{"compound": "RbCdCl3", "space_group": "P63/mmc", "method": "r²SCAN+D3(BJ)-ATM+SOC", "unit cell volume (Z = 2) [Å³]": 284.0}
{"compound": "monoclinic C4H16I4N2O2Sn", "space_group": "P21/c", "method": "r²SCAN+rVV10", "unit cell volume (58 atoms) [Å³]": 776.0}